DFT results

[r²SCAN+rVV10] C12H9F3N2Si [P-1, #2]: electrons per atom (filled shells, C 2p) = 2.8, band centre from the valence band top (filled shells, C 2p) = -4.42 eV, electrons per atom (filled shells, F 2p) = 5.6, band centre from the valence band top (filled shells, F 2p) = -5.03 eV
[DFT (r2SCAN)] Ag4Au7Ga [P-1, #2]: electrons per atom (filled shells, Ga 4p) = 2.3, band centre from the Fermi level (filled shells, Ga 4p) = -3.69 eV
[DFT (r2SCAN)] LiRh3Cd4 [I4/mmm]: electrons per atom (filled shells, Rh 4d) = 8.8, band centre from the Fermi level (filled shells, Rh 4d) = -1.70 eV, electrons per atom (filled shells, Cd 4d) = 10, band centre from the Fermi level (filled shells, Cd 4d) = -8.73 eV
[DFT (r2SCAN)] Fr2RbGaF6 [Fm-3m, #225]: electrons per atom (filled shells, F 2p) = 5.7, band centre from the valence band top (filled shells, F 2p) = -0.81 eV
[DFT (r2SCAN)] Ti3Cr2Ga6 [Pmmn, #59]: electrons per atom (filled shells, Ga 4p) = 2.3, band centre from the Fermi level (filled shells, Ga 4p) = -3.46 eV
[r²SCAN+U] BaNd2NiO5 [Immm, #71]: electrons per atom (filled shells, O 2p) = 5.0, band centre from the valence band top (filled shells, O 2p) = -2.13 eV
[DFT (r2SCAN)] Na3LiBe2F8 [P21/c, #14]: electrons per atom (filled shells, F 2p) = 5.7, band centre from the valence band top (filled shells, F 2p) = -1.35 eV
[DFT (r2SCAN)] Rb3TbHo2O6 [C2/m, #12]: electrons per atom (filled shells, O 2p) = 5.1, band centre from the valence band top (filled shells, O 2p) = -1.06 eV
[DFT (r2SCAN)] MnFe14Ge [Cmmm, #65]: electrons per atom (filled shells, Ge 4p) = 3.4, band centre from the Fermi level (filled shells, Ge 4p) = -4.45 eV
[DFT (r2SCAN)] tetragonal CrB [I41/amd, #141]: electrons per atom (filled shells, Cr 3d) = 5.1, band centre from the Fermi level (filled shells, Cr 3d) = -2.98 eV, electrons per atom (filled shells, B 2p) = 2.5, band centre from the Fermi level (filled shells, B 2p) = -5.45 eV
[DFT (r2SCAN)] PrVGe3 [P63/mmc, #194]: electrons per atom (filled shells, Pr 5d) = 2.2, band centre from the Fermi level (filled shells, Pr 5d) = -3.35 eV, electrons per atom (filled shells, V 3d) = 4.0, band centre from the Fermi level (filled shells, V 3d) = -1.62 eV, electrons per atom (filled shells, Ge 4s) = 1.4, band centre from the Fermi level (filled shells, Ge 4s) = -8.83 eV
[DFT (r2SCAN)] SrNiGe2Si [I4mm]: electrons per atom (filled shells, Si 3p) = 3.0, band centre from the Fermi level (filled shells, Si 3p) = -3.29 eV
[DFT (r2SCAN)] TaFeRuGe [F-43m, #216]: electrons per atom (filled shells, Ta 5d) = 3.9, band centre from the Fermi level (filled shells, Ta 5d) = -3.41 eV, electrons per atom (filled shells, Fe 3d) = 6.9, band centre from the Fermi level (filled shells, Fe 3d) = -2.13 eV, electrons per atom (filled shells, Ru 4d) = 7.5, band centre from the Fermi level (filled shells, Ru 4d) = -3.19 eV
[r²SCAN+rVV10] Tb6FeBi2 [P-62m, #189]: electrons per atom (filled shells, Tb 5d) = 2.2, band centre from the Fermi level (filled shells, Tb 5d) = -1.64 eV, electrons per atom (filled shells, Fe 3d) = 6.6, band centre from the Fermi level (filled shells, Fe 3d) = -2.60 eV, electrons per atom (filled shells, Bi 6s) = 1.6, band centre from the Fermi level (filled shells, Bi 6s) = -11.35 eV
[r²SCAN+rVV10] monoclinic H6TeO6: electrons per atom (filled shells, O 2p) = 5.0, band centre from the valence band top (filled shells, O 2p) = -2.48 eV
[DFT (r2SCAN)] RbCaPO4 [P21/m]: electrons per atom (filled shells, Rb 4p) = 6.0, band centre from the valence band top (filled shells, Rb 4p) = -8.65 eV, electrons per atom (filled shells, P 3p) = 1.1, band centre from the valence band top (filled shells, P 3p) = -4.34 eV, electrons per atom (filled shells, O 2p) = 5.1, band centre from the valence band top (filled shells, O 2p) = -2.06 eV
[DFT (r2SCAN)] Cs2Rb3AtO6 [C2/m]: electrons per atom (filled shells, O 2p) = 5.1, band centre from the valence band top (filled shells, O 2p) = -1.21 eV
[r²SCAN+rVV10] EuCd2As2 [P-3m1, #164]: electrons per atom (filled shells, Eu 5d) = 1.6, electrons per atom (filled shells, Eu 4f) = 6.9, band centre from the Fermi level (filled shells, Eu 4f) = -0.39 eV, electrons per atom (filled shells, Cd 4d) = 10, band centre from the Fermi level (filled shells, Cd 4d) = -9.87 eV, electrons per atom (filled shells, As 4s) = 1.6
[DFT (r2SCAN)] PbZrO3 [I4/mcm]: electrons per atom (filled shells, Pb 6s) = 1.9, band centre from the valence band top (filled shells, Pb 6s) = -5.93 eV, electrons per atom (filled shells, Pb 6p) = 0.9, band centre from the valence band top (filled shells, Pb 6p) = -3.20 eV, electrons per atom (filled shells, Zr 4d) = 1.8, band centre from the valence band top (filled shells, Zr 4d) = -3.41 eV
[DFT (r2SCAN)] Ag7In2Ga2 [C2/m, #12]: electrons per atom (filled shells, Ag 4d) = 9.8, band centre from the Fermi level (filled shells, Ag 4d) = -5.17 eV, electrons per atom (filled shells, In 5s) = 1.3, band centre from the Fermi level (filled shells, In 5s) = -5.60 eV, electrons per atom (filled shells, In 5p) = 2.3, band centre from the Fermi level (filled shells, In 5p) = -3.31 eV
[r²SCAN+U] K2Mn2(SO4)3 [P213, #198]: electrons per atom (filled shells, O 2p) = 5.0, band centre from the valence band top (filled shells, O 2p) = -3.85 eV
[r²SCAN+rVV10] C20H15I2NO [P-1]: electrons per atom (filled shells, C 2p) = 2.8, band centre from the valence band top (filled shells, C 2p) = -4.44 eV, electrons per atom (filled shells, H 1s) = 0.7, band centre from the valence band top (filled shells, H 1s) = -5.38 eV, electrons per atom (filled shells, O 2p) = 4.6, band centre from the valence band top (filled shells, O 2p) = -3.02 eV
[r²SCAN+rVV10] CuTaTe3 [Pnma, #62]: electrons per atom (filled shells, Cu 3d) = 9.7, band centre from the Fermi level (filled shells, Cu 3d) = -3.21 eV, electrons per atom (filled shells, Ta 5d) = 4.0, band centre from the Fermi level (filled shells, Ta 5d) = -2.97 eV, electrons per atom (filled shells, Te 5s) = 1.8, band centre from the Fermi level (filled shells, Te 5s) = -11.63 eV
[DFT (r2SCAN)] Y7AsS5 [Cmcm, #63]: electrons per atom (filled shells, Y 4d) = 2.2, electrons per atom (filled shells, As 4s) = 1.5, band centre from the Fermi level (filled shells, As 4s) = -11.34 eV, electrons per atom (filled shells, As 4p) = 3.9, band centre from the Fermi level (filled shells, As 4p) = -3.37 eV, electrons per atom (filled shells, S 3p) = 4.6